DFT results

DFT-r2SCAN gives intermetallic Ti$_2$MoFe (space group P4/mmm) a calculated band gap of 0.00 eV.